Calculated properties

Calculations on YTaO4 (I-4m2) with GGA-PBE yield a unit cell volume (12 atoms) of 179.4 Å³.
With r2SCAN meta-GGA, we obtain for HfTi₂InC (P4/mmm, No. 123) a unit cell volume of 81.08 Å³ and a number of formula units Z of 1.
Calculations on Ge3SiO8 (Cmmm) with r2SCAN meta-GGA yield a unit cell volume of 214.5 Å³ and a number of formula units Z of 2.
Calculations on Ti₃AlO (Pm3̄m, No. 221) with r2SCAN meta-GGA yield a unit cell volume of 69.25 Å³, a number of atoms in the cell of 5 and a volume per atom of 13.85 Å³.
Calculations on RbAgHgS2 (I-4m2) with GGA-PBEsol yield a unit cell volume (Z = 2) of 242.5 Å³ and a volume per atom of 24.25 Å³.
Calculations on Ga3AlN2As2 (P3m1) with TPSS yield a unit cell volume of 133.3 Å³, a number of formula units Z of 1 and a volume per atom of 16.66 Å³.
Calculations on HfZr₂O₆ (P3̄m1, No. 164) with GGA-PBEsol yield a unit cell volume of 97.01 Å³ and a number of formula units Z of 1.
Calculations on Mg₃La (P6₃/mmc, No. 194) with vdW-DF-cx yield a unit cell volume of 215.8 Å³ and a number of atoms in the cell of 8.